First-principles data

formula, symmetry, theory, Debye temperature from elastic constants [K]
Hf4Zn2In5, P2/m, DFT-r2SCAN, 289.3
Pb2ZnSnSe2Te2, #2, MACE-MPA-0 (machine-learned potential), 157.5